## MAX-phase Zr2GaC, phosphorus at an interstitial site
r²SCAN results
remark: with one Ga atom pushed out of its site, with the framework broken
binding energy of one added P atom: 2.32 eV